Simulation summary

Formula	Space group	System	Functional	Surface energy [J/m²]
CsHg (001) surface	P$\bar{1}$, #2	outermost layer Hg, subsurface Cs	r²SCAN	0.26
Na$_4$ZnTeO$_6$ (11$\bar{1}$) surface	C2/m, #12	-	r²SCAN	0.75
mackinawite (FeS)	P4/nmm	(001) surface, ending in S over 2 Fe	r²SCAN+rVV10	0.18
C2H7N4NaO2	Pnma	(110) surface, ending in 2 H (out of H4N4) over H, HO (out of NaCHO2), C (out of CHN2), half a plane of H, HN2 (out of CHN2), NaCO (out of NaCHO2), H2N4 (out of H4N4) and H	r²SCAN+rVV10	0.36
rutile-type IrO$_2$ (210) surface	-	-	r²SCAN	2.12
PdTl (20$\bar{2}$1) surface	P6$_3$/mmc, #194	-	r²SCAN	0.80
Fe$_5$Co$_6$Ge (100) surface	Immm, #71	-	r²SCAN	2.45
Y2S3	P63/m	(10-10) surface	r²SCAN	0.48